Computed values

cubic perovskite ZrBaO3, start: r²SCAN, carriers: electrons
functional: G0W0 from r2SCAN, with spin-orbit coupling where it matters, averaged at 300 K, over all directions
mean electron mass by G0W0: 0.57 mₑ

c-Zr3N4, start: r²SCAN, carriers: electrons
functional: G0W0 from r2SCAN, with spin-orbit coupling where it matters, averaged at 300 K, over all directions
mean electron mass by G0W0: 0.43 mₑ